First-principles data

[r²SCAN] ZnRhLaSi2 [I-4m2, no. 119]: average QTAIM charge of La = 1.51 e, average QTAIM charge of Rh = -0.97 e, average QTAIM charge of Zn = 0.14 e, average QTAIM charge of Si = -0.34 e
[r²SCAN] Ti8PdGe4Te8 [R-3m, no. 166]: computed band gap = 0.00 eV